Computed values

With evGW@r²SCAN, we obtain for Ga₃AlN₃P (R3m) ((0001) in-plane biaxial strain of -1%) a calculated band gap of 1.09 eV.